DFT results

formula, symmetry, system, theory, remark, result
CuMgYP2, No. 156, -, r²SCAN, -, maximum longitudinal piezoelectric coefficient e33* 2.64 C m⁻²; maximum d33 over all directions 40.8 pC/N; maximum shear piezoelectric coefficient d 41.6 pC/N; abs(dh) 22.0 pC/N; largest longitudinal piezoelectric voltage constant 127 mV m/N; largest electromechanical coupling k_t² 27.8 %
In3MnRb3Br8, No. 166, -, r²SCAN+U+rVV10, -, average spin moment per Mn atom including induced moments 5 Bohr magnetons
PbZr0.25Hf0.75O3, Pbam, random alloy, HSE, -, calculated SOC-corrected band gap 3.52 eV; calculated band gap bowing parameter 0.01 eV
full-Heusler SnCo2Hf, -, -, GGA-PBEsol, doubtful, electronic DOS in a window of about ±0.2 eV centered on the Fermi energy 0.476 states/eV per atom; degree of spin polarisation around EF -6.29 %
ZnRh2LaSi, No. 129, -, r²SCAN, -, R(450 nm) 51 %; R(550 nm) 53 %; R(633 nm) 53 %; R(650 nm) 53 %
Sn2GaSr2, No. 12, -, r²SCAN, -, elastic constant C11 57.8 GPa; elastic constant C12 28.9 GPa; elastic constant C13 14.8 GPa; elastic constant C22 63.6 GPa; elastic constant C23 26.2 GPa; elastic constant C33 84.0 GPa
YZn2Ga, Amm2, -, GGA-PBEsol, -, minimum optical phonon frequency ω_min at the Γ point (imaginary modes negative) 80.67 cm-1; electron-phonon mass enhancement parameter λ 0.327; electron mean free path at 300 K 7.873 nm
ordered Sc0.5Ga0.5N, No. 156, "ε = -4.5% along [1-100], all other strain components zero", r²SCAN, -, minimum optical phonon frequency ω_min at the Γ point (imaginary modes negative) 137.0 cm-1
Fe3OF5, No. 12, calculated at 600 K, r²SCAN+U, -, median mean free path of heat-carrying phonons 8.2 nm; median group velocity of heat-carrying phonons 2.9 km s⁻¹; median lifetime of heat-carrying phonons 2.5 ps
Zn9Ti2Y, No. 166, -, r²SCAN, -, Vzz at the Y nucleus 0.50 ×10²¹ V/m²; Y quadrupolar asymmetry parameter ηQ 0.00; Vzz at the Ti nucleus 0.26 ×10²¹ V/m²; Ti quadrupolar asymmetry parameter ηQ 0.00; magnitude of CQ(Ti) 1.53 MHz; highest Ti NQR frequency 0.328 MHz
MnCoSm2O6, No. 14, -, r²SCAN+U, -, avg. Bader vol. (Sm) 14.5 Å³; avg. Bader vol. (Co) 8.4 Å³; avg. Bader vol. (Mn) 6.6 Å³; avg. Bader vol. (O) 11.6 Å³
Hf3IrPdIn3, P-6, +2% biaxial strain in the (11-20) plane, GGA-PBEsol, -, atomic volume 19.9 Å³ per atom
Au2AgPd6, No. 12, -, r²SCAN, -, bulk modulus B0 167 GPa
LaCu4In, F-43m, -, GGA-PBEsol, -, G_Hill 42.38 GPa; Hill-averaged Young's modulus 112.2 GPa; elastic tensor component C11 149.7 GPa; elastic tensor component C12 84.75 GPa; elastic tensor component C44 50.63 GPa
Al3Cu2PtZr3, No. 189, -, r²SCAN, -, average partial charge on zirconium by Bader partitioning 1.50 e; average partial charge on platinum by Bader partitioning -3.81 e; average partial charge on copper by Bader partitioning -2.23 e; average partial charge on aluminum by Bader partitioning 1.26 e
Pd14CoTi4Sc, No. 123, "double counting: fixed, bands: pbesol, kelvin: 600", PBEsol+DMFT at 600 K with a fixed double counting, -, "DMFT magnetic-ion character of the band-edge states (lesser of the two edge values, 0 if there is no gap or a broad band defines it) 0.00 %"
InBiSe3, No. 62, -, r²SCAN+rVV10 shifted to the HSE06 gap, -, calculated offset of the absorption onset above the band gap 0.25 eV; threshold energy for direct absorption of 10 per micrometer 2.36 eV; coefficient of direct absorption for 589 nm light 4.3 per μm; photovoltaic efficiency limit of a 0.5 μm film from direct optical transitions 19.7 %
MoWCoNi, P4/nmm, 1 + 1 superlattice, GGA-PBEsol, -, ΔEf 0.02 eV per atom
In4SbS8, No. 8, start: PBEsol, G0W0 from PBEsol, -, Z(EF) from PBEsol-based G0W0 0.65; reduction in band dispersion at EF by G₀W₀ corrections to PBEsol -38 %; G0W0 occupied bandwidth (PBEsol starting point) 6.94 eV
C10H12BrNO3S, No. 4, -, r²SCAN+rVV10, -, average partial charge on carbon by Bader partitioning 0.13 e; average partial charge on hydrogen by Bader partitioning 0.07 e; average partial charge on oxygen by Bader partitioning -1.30 e; average partial charge on nitrogen by Bader partitioning -1.36 e; average partial charge on sulfur by Bader partitioning 3.17 e; average partial charge on bromine by Bader partitioning -0.04 e
GaSb2Te2Cl4, P-1, -, HSE, -, calculated smallest direct gap 1.38 eV
CuY3S2, No. 71, -, r²SCAN, "metallic, and in good metals electrons carry most of the heat", Pugh's ductility index (B/G) 1.94; longitudinal sound velocity vL 5.30 km s⁻¹; shear wave velocity 2.93 km s⁻¹; mean sound velocity vm 3.26 km s⁻¹; Debye temperature (ΘD) 347 K; theoretical minimum κL 0.79 W/m·K
ZnMg2Se2S, No. 36, N incorporated on the Se sublattice, r²SCAN with HSE06 band edges, further charges may be stable, (0/-1) charge transition level above the VBM 0.89 eV; (0/-1) charge transition level below the CBM 2.65 eV
Y5ScIn4, P4/mmm, -, r²SCAN, -, atomic volume 27.1 Å³ per atom